First-principles data

Th2NSbO in P3m1 was studied in PBEsol, where its lowest optical phonon at the zone centre (negative if imaginary) equals 89.71 cm⁻¹.
Within PBEsol, LaLiOSe in P4/nmm is found to have a lowest optical phonon at the zone centre (negative if imaginary) of 72.48 cm⁻¹, a mean electronic relative permittivity of 5.746, a long-wavelength refractive index (mean over directions) of 2.397 and a birefringence (extraordinary less ordinary index) of -0.081.
Mg3Y6Al2In in Immm ([010], [001] shear strain component = +3%) was studied in PET-OMAD-S (machine-learned potential), where its lowest optical phonon at the zone centre (negative if imaginary) equals 44.39 cm⁻¹.
LiNbO3-type lithium tantalate was studied in PBEsol, where its lowest optical phonon at the zone centre (negative if imaginary) equals 138.5 cm⁻¹, its mean electronic relative permittivity equals 5.100, its long-wavelength refractive index (mean over directions) equals 2.258 and its birefringence (extraordinary less ordinary index) equals 0.024. Experimentally, LiTaO3 (R3c) has an electronic permittivity of 4.75 (single crystal, at 500 nm, along c, square of index near 500 nm, not long-wavelength limit), a refractive index of 2.176 (single crystal, n0) and a size of the birefringence of 0.006 (single crystal, at 589 nm).
Within PBEsol, Zr2TaNbO8F2 in P2 is found to have a lowest optical phonon at the zone centre (negative if imaginary) of 91.36 cm⁻¹.
Within LDA, BaSn2S3 in I4/mmm is found to have a lowest optical phonon at the zone centre (negative if imaginary) of -71.53 cm⁻¹.
Within MACE-MPA-0 (machine-learned potential), Cu2GeS2Se in Imm2 (-0.5% (001) biaxial strain) is found to have a lowest optical phonon at the zone centre (negative if imaginary) of 66.03 cm⁻¹.
Sc3Ni2Ag3 in P-62m was studied in PBEsol, where its lowest optical phonon at the zone centre (negative if imaginary) equals 82.50 cm⁻¹.
Hf2GeN in P63/mmc (+2.4% (0001) biaxial strain) was studied in PBEsol, where its lowest optical phonon at the zone centre (negative if imaginary) equals 65.58 cm⁻¹.
tetragonal Mn3Ga was studied in r2SCAN, where its lowest optical phonon at the zone centre (negative if imaginary) equals 182.5 cm⁻¹.
strontium zinc oxide in P4/mmm was studied in PBEsol, where its lowest optical phonon at the zone centre (negative if imaginary) equals -244.2 cm⁻¹.
Within HISS, Ca4Fe in Pm-3m (remark: doubtful: the run may have ended in a false, metastable or unconverged electronic or spin state) is found to have a lowest optical phonon at the zone centre (negative if imaginary) of -27.76 cm⁻¹.
Hf2InN in R3m was studied in PBEsol, where its lowest optical phonon at the zone centre (negative if imaginary) equals 79.06 cm⁻¹, its resistivity from phonons at 300 K (in the basal plane) equals 18.52 μΩ cm, its resistivity from phonons at 300 K (along c) equals 44.23 μΩ cm, its electron-phonon coupling constant λ equals 0.324 and its electrons' mean free path at 300 K equals 7.748 nm.
YCoAl5 in P4/mmm was studied in HSE06, where its lowest optical phonon at the zone centre (negative if imaginary) equals 162.7 cm⁻¹.
Within MACE-MPA-0 (machine-learned potential), InGa3Al4Sb8 in R3m is found to have a lowest optical phonon at the zone centre (negative if imaginary) of 21.92 cm⁻¹.
In4Al3NP6 in R3m (keeping the Ga4Al3NP6 lattice) was studied in r2SCAN, where its lowest optical phonon at the zone centre (negative if imaginary) equals 10.73 cm⁻¹.